Simulation summary

Task: estimate the r²SCAN result for TiTaO4 in I41md.
Answer: unit cell volume 271.4 Å³, number of formula units Z 4 and volume per atom 11.31 Å³

Task: estimate the HSE result for SrMgPtSi2 in F222, #22.
Answer: conventional cell volume (Z = 4) 385.0 Å³

Q: What does MACE-MPA-0+D3(BJ) (machine-learned potential) give for Ba2In2O5 in C2/m, #12?
A: The cell volume (18 atoms) is 318.2 Å³ and the volume per atom is 17.68 Å³.

Task: estimate the r²SCAN result for Th7Ni3 in P63mc.
Answer: conventional cell volume 518.0 Å³ and number of atoms in the cell 20

Q: What does r2SCAN+U give for PbMg7Ni16O32 in C2, #5?
A: The unit cell volume is 1141 Å³, the number of atoms in the cell is 112 and the volume per atom is 10.19 Å³.

Task: estimate the PBE+D3(BJ) result for ZrSnSe4 in P2/m, #10.
Answer: volume of the unit cell (Z = 1) 151.0 Å³

Task: estimate the r2SCAN+rVV10 result for Gd2IrTe in P21/m.
Answer: unit cell volume (16 atoms) 420.5 Å³

Task: estimate the HSE result for Hg3AsS4Br in P63mc, #186.
Answer: unit cell volume (Z = 2) 486.7 Å³